Computed values

With HSE06+BSE, we obtain for ScVO4 (Cmcm) a binding energy Eb of the lowest-energy direct exciton of 0.983 eV, a first bright exciton energy EX of 3.773 eV and a BSE refractive index at 589 nm of 2.193.
Calculations on C₁₀H₁₈Br₂N₄S₂Sn (P-1) with HSE06+BSE (remark: doubtful: the cell's symmetry or starting geometry may have kept it from a lower structure) yield a binding energy Eb of the lowest-energy direct exciton of 1.103 eV.
With HSE06+BSE, we obtain for AlB₂LuO₆ (R-3) (+2.4% biaxial strain in the (0001) plane, other dimensions held) (remark: doubtful) a binding energy Eb of the lowest-energy direct exciton of 2.162 eV, a first bright exciton energy EX of 5.599 eV, a lowest photon energy hν with α ≥ 10 μm⁻¹ of 6.150 eV, a power reflection coefficient at 589 nm of 9.286 % and a n(589 nm) of 1.877.
With HSE06+BSE, we obtain for ordered Si₀.₅Ge₀.₅O₂ (P1) (-0.5% biaxial strain in the (100) plane) a binding energy Eb of the lowest-energy direct exciton of 1.165 eV, a first bright exciton energy EX of 5.440 eV and a BSE refractive index at 589 nm of 1.711.
With G0W0+BSE, we obtain for GeO₈SiZr₂ (I-4m2) (-1% biaxial strain in the (110) plane) a binding energy Eb of the lowest-energy direct exciton of 0.855 eV, a first bright exciton energy EX of 6.705 eV and a BSE refractive index at 589 nm of 2.025.
Calculations on O₄SnZr (C2/c) with HSE06+BSE yield a binding energy Eb of the lowest-energy direct exciton of 0.561 eV, a first bright exciton energy EX of 4.615 eV and a BSE refractive index at 589 nm of 2.185.
Calculations on SnH4 (C2/c) with HSE06+BSE yield a binding energy Eb of the lowest-energy direct exciton of 1.270 eV, a first bright exciton energy EX of 5.414 eV and a BSE refractive index at 589 nm of 1.854.
Calculations on LiLu2NbO6 (P21/c) with HSE06+BSE (remark: doubtful) yield a binding energy Eb of the lowest-energy direct exciton of 0.918 eV, a first bright exciton energy EX of 4.542 eV and a BSE refractive index at 589 nm of 2.190.